Compound & Symmetry & Functional & Volume of the unit cell (20 atoms) [Å³] \\
\hline
LaNbO6Pb2 & No. 12 & vdW-DF2 & 331.8 \\